Simulation summary

Calculations on TaW (Cmme) with EAM (force field) yield a unit-cell volume of 134.5 Å³ and a number of atoms in the cell of 8.
Calculations on PdKCsBr4 (Pmmm) with r2SCAN+SOC yield a unit-cell volume of 269.5 Å³ and a number of atoms in the cell of 7.
With GFN1-xTB (tight binding), we obtain for AlB3As2P2 (Pmm2) a unit-cell volume of 139.4 Å³ and a number of formula units Z of 1.
Calculations on ZnAg2Br4 (I-4) with HSE yield a unit-cell volume (Z = 2) of 437.5 Å³ and a volume per atom of 31.25 Å³.